At the PBEsol level, VOs [Pm-3m] shows a unit cell volume (Z = 1) of 26.70 Å³ and a volume per atom of 13.35 Å³.
At the r2SCAN level, GdAlCO [R-3m, #166] shows a unit cell volume (hexagonal axes) of 331.0 Å³ and a number of atoms in the cell of 24.
According to r2SCAN+U, Na5Fe3O8 [P-1, #2] has a volume of the conventional unit cell of 173.9 Å³ and a number of atoms in the cell of 16.
At the r2SCAN+rVV10 level, SrAg4Ga2 [I4/mmm, #139] shows a volume of the unit cell of 269.4 Å³ and a number of formula units Z of 2.